Simulation summary

With r2SCAN, we obtain for ordered AlP₀.₅Sb₀.₅ (No. 8) a mean distance from the Al site to its 4 nearest neighbours of 2.525 Å.